Computed values

* tetragonal Ta4Mo (I4/mmm): PBEsol+DMFT electronic heat capacity coefficient γ 13.630 mJ/(mol K²)
* Nb2Sn (I4/mmm): r²SCAN, harmonic ratio of the lowest phonon gap's upper edge to its lower (1 if there is no gap) by r2SCAN 1, zero-point energy by r2SCAN 30.6 meV per atom, vibrational entropy at 298 K by r2SCAN 97.8 J/(mol K)
* orthorhombic Mn2Cr6Co (Immm): PBEsol+DMFT electronic heat capacity coefficient γ 51.822 mJ/(mol K²)
* orthorhombic VMo2 (Cmcm): r²SCAN energy above hull 13 meV/atom, cohesive energy 5.43 eV/atom, states at Fermi level 0.47 per eV per atom, unenhanced Sommerfeld coefficient 3.30 mJ/(mol K²), density 9.09 g/cm³
* TiCuSiP (P4/nmm): r²SCAN energy above hull 70 meV/atom, cohesive energy 4.77 eV/atom, states at Fermi level 0.22 per eV per atom, unenhanced Sommerfeld coefficient 2.04 mJ/(mol K²), density 5.20 g/cm³
* trigonal MgLaCo2P2 (P-3m1): PBEsol+DMFT electronic heat capacity coefficient γ 10.206 mJ/(mol K²)
* tetragonal Pt4AuZn (P4/mmm): r²SCAN energy above hull 65 meV/atom, cohesive energy 4.79 eV/atom, states at Fermi level 0.62 per eV per atom, unenhanced Sommerfeld coefficient 8.70 mJ/(mol K²), density 18.91 g/cm³, formation energy with spin-orbit coupling -0.184 eV/atom
* Y3NiSn3 (C2/m): r²SCAN energy above hull 15 meV/atom, cohesive energy 4.60 eV/atom, states at Fermi level 0.50 per eV per atom, unenhanced Sommerfeld coefficient 8.33 mJ/(mol K²), density 6.61 g/cm³, formation energy with spin-orbit coupling -0.777 eV/atom
* monoclinic LuScTiCo3 (C2/m): PBEsol+DMFT electronic heat capacity coefficient γ 20.118 mJ/(mol K²)
* orthorhombic WCoPt (Imm2), -2% uniaxial strain along [010]: PBEsol+DMFT electronic heat capacity coefficient γ 7.083 mJ/(mol K²)
* triclinic Ag2PTeSe4 (P1): r²SCAN+rVV10 energy above hull 108 meV/atom, cohesive energy 2.92 eV/atom, states at Fermi level 0.11 per eV per atom, unenhanced Sommerfeld coefficient 2.08 mJ/(mol K²), density 5.77 g/cm³, formation energy with spin-orbit coupling -0.015 eV/atom
* RhIr8 (I4/mmm): PBEsol+DMFT electronic heat capacity coefficient γ 20.673 mJ/(mol K²)